Formula	Symmetry	Theory	CIELAB lightness	CIELAB a*	Color parameter b*	C* (CIELAB color)
La2GaSn8	P4/mmm	r2SCAN meta-GGA	88	-1	2	2
Ni₂TiIn	P4/mmm	r2SCAN meta-GGA	75	2	-2	3